trirutile-type Al2TeO6; r²SCAN; density: 5.32 g/cm³; energy above competing phases: -128 meV/atom; cohesive energy: 5.32 eV/atom
MnAuCl5 (I4); r²SCAN+U; density: 2.76 g/cm³
Ga2Al3 (P4/mmm); r²SCAN; density: 4.32 g/cm³; energy above competing phases: 40 meV/atom; states at Fermi level: 0.35 per eV per atom
Li2MgGeO4 (I-4m2); r²SCAN; density: 4.21 g/cm³; cohesive energy: 4.79 eV/atom
B2 ZrRu (Pm-3m), +1.5% biaxial strain in the (001) plane; PBEsol; density: 9.281 g/cm³; mean distance to the nearest neighbour: 2.817 Å; shortest distance from Zr to its first shell of neighbours: 2.817 Å; longest distance from Zr to its first shell of neighbours: 2.817 Å; strain normal to the (001) plane: -1.064 %
Co2GaAl (Fm-3m); r²SCAN; density: 7.74 g/cm³; cohesive energy: 4.33 eV/atom; states at Fermi level: 0.213 per eV per atom
La2IrSi3 (P6/mmm); r²SCAN; density: 7.05 g/cm³; energy above competing phases: -48 meV/atom; cohesive energy: 5.82 eV/atom; states at Fermi level: 0.33 per eV per atom
Na2SrHgSb2 (P3m1); r²SCAN+rVV10; density: 5.51 g/cm³; energy above competing phases: 64 meV/atom; cohesive energy: 2.40 eV/atom; states at Fermi level: 0.04 per eV per atom